First-principles data

According to DFT (PBEsol), Cu2 Hf1 P2 [No. 164] has a conventional cell volume (5 atoms) of 74.88 Å³.

At the SCAN level, Bi2CdS4 [C2/m] shows a unit cell volume of 696.4 Å³, a number of atoms in the cell of 28 and a volume per atom of 24.87 Å³.

At the BEEF-vdW level, ZrCr2Mn [F-43m] shows a unit-cell volume of 219.4 Å³ and a number of atoms in the cell of 16.

According to r2SCAN+U, Cu1 O6 P2 [No. 15] has a unit cell volume (36 atoms) of 407.2 Å³ and a volume per atom of 11.31 Å³.

According to PET-OMAD-S (machine-learned potential), Ca2 In1 Te5 Y1 [No. 4] has a unit-cell volume (Z = 2) of 558.5 Å³.

At the r2SCAN+U level, Ba1 Mn1 O6 Pu1 [No. 163] shows a conventional cell volume of 280.8 Å³ and a number of formula units Z of 2.

At the r2SCAN meta-GGA level, Cs1 Hg1 Se3 Y1 [No. 63] shows a cell volume of 768.0 Å³, a number of atoms in the cell of 24 and a volume per atom of 32.00 Å³.

According to r2SCAN meta-GGA, Ag1 Rb1 Se4 V2 [No. 166] has a unit cell volume (hexagonal axes, 24 atoms) of 543.6 Å³.